Computed values

a search for surface states (r2SCAN) run on Ba₂MgGe₂O₇ (space group P-42₁m) (remark: may differ on a face or cut of like energy) finished: semilocal-DFT surface bandgap = 3.77 eV